Calculated properties

* orthorhombic Pb<sub>4</sub>Si<sub>4</sub>Ge<sub>3</sub>C<sub>5</sub> (space group Imm2): PBEsol unit cell volume 591.6 Å³, number of atoms in the cell 32